First-principles data

When SrPdAuGe2 [I-4m2] is calculated with r2SCAN meta-GGA, the mean Bader charge on strontium atoms is 1.43 e, the mean Bader charge on palladium atoms is -0.52 e, the mean Bader charge on gold atoms is -0.75 e and the mean Bader charge on germanium atoms is -0.08 e.

When C18H14N2O2Se2 [P21/c] is calculated with HLE17, the effective mass of electrons is 7.08 m_0.

We ran r2SCAN meta-GGA on a neutral C monovacancy (V_{C}) in Hf6C4As [Cmcm] (site 8f at 0 0.36 0.04, C-rich) and found that its E_f (unrelaxed) is 3.02 eV.

We ran r2SCAN meta-GGA on CsBrF2 [R-3m] (-0.75% biaxial strain in the (0001) plane) and found that its lowest optical-branch frequency at the BZ center (negative for an imaginary mode) is 76.31 cm-1, its mean clamped-ion dielectric constant is 2.608, its directionally averaged long-wavelength refractive index is 1.615 and its signed birefringence (nε − nω) is 0.224.

We ran r2SCAN meta-GGA on PbGa4S7 [Pc] and found that its calculated Eg^dir (with SOC) is 2.85 eV.

We ran r2SCAN meta-GGA on ZnH2C4O4 [C2/c] and found that its energy above hull (E_hull) is 189 meV atom⁻¹, its crystal binding energy relative to isolated atoms is 5.17 eV/atom and its theoretical density is 2.49 g/cm^3.

We ran HSE06+D3 on PoS2 [P-3m1] and found that its V/N is 24 Å³ per atom.

When ZrTiSe4 [P2/m] (-3% uniaxial strain along [010]) is calculated with rVV10, the maximum first-shell bond length around selenium is 2.709 Å and the mean lateral strain ε_lat is 0.729 %.